Simulation summary

CaMgPCl [R3m] by PBE+D3(BJ) -> unit cell volume (hexagonal axes) 270.0 Å³, number of atoms in the cell 12